According to r2SCANh, AuZn₇Al₇SnP₈S₈ (No. 160) has a total spin moment per formula unit of 0.00 μB.